Computed values

Crystal; Space group; Method; Result
post-aragonite barium carbonate; -; HSE06; unit cell volume (10 atoms) 134.7 Å³
CsRuO3; R-3m; r2SCAN; cell volume V (hexagonal axes, 30 atoms) 513.7 Å³
Fe6 Ge1 Mn1; P6̄m2, no. 187; r2SCAN; "unit cell volume 97.20 Å³; number of formula units Z 1"
L21 Ru₂MnGa; -; revPBE; "cell volume V 217.9 Å³; number of formula units Z 4"
CrSbTe3; Pnma; r2SCAN+rVV10; "volume of the conventional unit cell 584.8 Å³; number of atoms in the cell 20; volume per atom 29.24 Å³"
MnPdAs; P-62m; r2SCAN; cell volume V (9 atoms) 145.2 Å³
Cs3 Ge1 Ni1 O5; Cm, no. 8; r2SCAN+U; "unit cell volume (Z = 4) 1014 Å³; volume per atom 25.34 Å³"
O11 V2 W2; P2₁2₁2₁, no. 19; r2SCAN+U; unit cell volume (Z = 4) 849.0 Å³